DFT results

Formula & Symmetry & Theory & Remark & Result \\
\hline
Cl6 Cs2 Gd1 K1 & #14 & DFT (PBE) & - & volume of the unit cell (Z = 2) 733.8 Å³ \\
LaSc3InN5 & P1 & DFT (r2SCAN) & - & cell volume (Z = 8) 1147 Å³ \\
zinc-blende ZnTe & - & Stillinger-Weber (force field) & - & cell volume 227.1 Å³; number of formula units Z 4; volume per atom 28.39 Å³ \\
C2 Co1 Sc1 & #129 & optB88-vdW & - & cell volume V 81.08 Å³; number of formula units Z 2; volume per atom 10.13 Å³ \\
Hf1 Se1 Te1 & #24 & vdW-DF3-opt1 & - & cell volume (Z = 4) 408.9 Å³ \\
Nb1 Pd6 Tl1 & #123 & DFT (r2SCAN) & - & volume of the conventional unit cell 127.4 Å³; number of formula units Z 1; volume per atom 15.92 Å³ \\
GaScN2 & P3m1 & DFT (PBEsol) & - & volume of the unit cell 51.15 Å³; number of formula units Z 1; volume per atom 12.79 Å³ \\
Cr1 F4 Li1 & #10 & DFT (PBE) & - & cell volume V 68.33 Å³; number of atoms in the cell 6 \\
Eu2 Nb2 O10 Zr1 & #88 & DFT (r2SCAN) & - & cell volume (Z = 8) 1494 Å³; volume per atom 12.45 Å³ \\
CuAu-I-type GaSb0.5As0.5 & - & DFT (PBE) & - & unit cell volume 107.2 Å³; number of atoms in the cell 4; volume per atom 26.81 Å³ \\
O10 Si3 Sr4 & #139 & DFT (PBEsol) & - & unit-cell volume 362.4 Å³; number of atoms in the cell 34 \\
C1 Ge3 Si2 & #44 & SCAN+rVV10 & - & volume of the unit cell 212.4 Å³; number of atoms in the cell 12; volume per atom 17.70 Å³ \\
As1 Ga1 In1 P1 & #25 & WC & - & cell volume V 97.88 Å³; number of formula units Z 1 \\
Hf1 P3 Rh6 Si1 & #174 & DFT (r2SCAN) & - & unit-cell volume (Z = 1) 155.0 Å³; volume per atom 14.09 Å³ \\
C4H10N2O2 & #62 & HSE06+D3 & - & unit-cell volume (Z = 4) 676.6 Å³ \\
Pb1 Se2 Sn3 Te2 & #42 & hybrid DFT (HSE06) & - & volume of the conventional unit cell (32 atoms) 998.8 Å³ \\
rock-salt indium phosphide & #225 & DFT (PBE) & - & cell volume 170.0 Å³; number of atoms in the cell 8; volume per atom 21.25 Å³ \\
α-quartz SiO2 & P3221 & PBE+D2 & - & unit-cell volume (9 atoms) 112.2 Å³ \\
Al2 Ba1 O6 Zr1 & #123 & DFT (PBEsol) & - & unit-cell volume (Z = 1) 103.8 Å³ \\
Mg6S5Se & P3m1 & DFT (LDA) & - & unit-cell volume (12 atoms) 268.9 Å³ \\
Sc3Pd2In4 & P-6 & AM05 & - & conventional cell volume 179.1 Å³; number of atoms in the cell 9; volume per atom 19.90 Å³ \\
SrCu2Se2 & I4/mmm & DFT (PBEsol) & doubtful & cell volume V 194.6 Å³; number of atoms in the cell 10; volume per atom 19.46 Å³ \\
Ni3 P2 Sn1 & #36 & DFT (r2SCAN) & - & volume of the unit cell (24 atoms) 329.8 Å³; volume per atom 13.74 Å³ \\
Au1 Ga3 O6 & #2 & DFT (PBEsol) & - & volume of the conventional unit cell 109.2 Å³; number of atoms in the cell 10 \\
S phase (MgCuAl2) & - & DFT (PBE) & - & cell volume (16 atoms) 266.7 Å³ \\
Au4 Cu1 & #139 & DFT (r2SCAN) & - & cell volume V (10 atoms) 163.4 Å³; volume per atom 16.34 Å³ \\
Pd2 Pt1 Zn6 & #12 & DFT (PBEsol) & - & unit-cell volume 248.5 Å³; number of atoms in the cell 18; volume per atom 13.81 Å³ \\
SnGeO2 & Cm & rev-vdW-DF2 & - & unit cell volume 265.0 Å³; number of formula units Z 4 \\
Fe5Al4 & I4/mmm & DFT (r2SCAN) & - & unit-cell volume (Z = 2) 232.7 Å³ \\
Ge9 Si2 Sn1 & #156 & CHGNet 0.3.0 (machine-learned potential) & - & unit-cell volume 289.0 Å³; number of formula units Z 1; volume per atom 24.09 Å³ \\
TaN (tantalum nitride) & #194 & DFT (r2SCAN) & - & unit cell volume 85.44 Å³; number of formula units Z 4; volume per atom 10.68 Å³ \\
C14 ZrAl2 & P63/mmc & r2SCANh & - & cell volume V (Z = 4) 210.4 Å³ \\